First-principles data

crystal & symmetry & case & theory & remark & result \\
\hline
La3Al2Ge4 & C2/m & - & r²SCAN & - & N(E) within ~0.4 eV of E$_F$ 0.468 states/eV per atom \\
Y$_6$RuRh$_5$ & Cmmm & - & r²SCAN & - & N(E) within ~0.4 eV of E$_F$ 0.389 states/eV per atom \\
CuSbSnS4 & Imma & Pb substituting for Sn, 1 in 4 & HSE12s+SOC & - & N(E) within ~0.4 eV of E$_F$ 0.259 states/eV per atom \\
CaPtPdGe2 & I-4m2 & - & HSE12 & - & N(E) within ~0.4 eV of E$_F$ 0.382 states/eV per atom \\
Ge$_3$Bi$_2$SeTe$_5$ & R3m & - & rVV10 & - & N(E) within ~0.4 eV of E$_F$ 0.275 states/eV per atom; modulus of rigidity (Hill average) 18.14 GPa; Hill-averaged Young's modulus 45.86 GPa; elastic stiffness constant C$_{11}$ 63.87 GPa; elastic stiffness constant C$_{12}$ 22.19 GPa; elastic stiffness constant C$_{13}$ 21.91 GPa \\
Mg$_2$Pd$_5$Ag$_3$Au$_2$ & Cm & under 7.5 GPa & WC & - & N(E) within ~0.4 eV of E$_F$ 0.346 states/eV per atom \\
Chevrel-phase UMo$_6$S$_8$ & - & ε$_{biax}$ = +3% in the (10$\bar{1}$0) plane, all other strains zero & SOGGA11 & - & N(E) within ~0.4 eV of E$_F$ 0.540 states/eV per atom; near-E$_F$ spin polarization 62.96 %; largest local spin magnetic moment μ$_{spin}$ 2.244 μB \\
ScCoPdZn & F$\bar{4}$3m & neutral scandium-on-zinc antisite, 32-atom simulation cell & HSE06 & - & N(E) within ~0.4 eV of E$_F$ 0.382 states/eV per atom \\
Mg$_4$Sn$_3$ & Immm & neutral tin self-interstitial, 35-atom simulation cell & r²SCAN+rVV10 & - & N(E) within ~0.4 eV of E$_F$ 0.345 states/eV per atom \\
Cr$_4$FeAl$_6$ & Immm & - & PBEsol & not the ground state & N(E) within ~0.4 eV of E$_F$ 0.828 states/eV per atom; near-E$_F$ spin polarization -0.19 %; largest local spin magnetic moment μ$_{spin}$ 2.341 μB; mixing energy relative to Fe$_5$Al$_6$ and Cr$_5$Al$_6$ in the Immm structure 1.450 meV/atom \\
Hf$_2$TaSe$_4$Te$_2$ & P3m1 & substitutional sulfur impurity at the tellurium site (next to 3 Hf), sublattice concentration 1/8 & r²SCAN+D3(BJ) & - & N(E) within ~0.4 eV of E$_F$ 0.296 states/eV per atom \\
AuSnSb & P213 & Se substituting for Sb, 1 in 8 & PBEsol & - & N(E) within ~0.4 eV of E$_F$ 0.372 states/eV per atom \\